Computed values

| Compound | Space group | Method | Result |
|---|---|---|---|
| Na3CrO4 | I-42m | GGA-PBEsol | volume of the unit cell 234.7 Å³; number of atoms in the cell 16 |
| trigonal Ca₄Nb₂O₉ | P3̄m1, no. 164 | r²SCAN | volume of the unit cell (15 atoms) 211.7 Å³ |